We ran HSE on SrCuPS4 (space group I-4, #82) and found that its high-frequency dielectric constant ε_∞ is 4.75, its refraction index is 2.18, its optical anisotropy Δn is 0.158, its below-bandgap Fresnel reflectance is 0.138 and its electronic polarisability is 22.3 Å³ per formula unit.